Calculated properties

AlIn2BNP3 (Cm)
functional: r2SCAN meta-GGA
formation energy: -0.2 eV per atom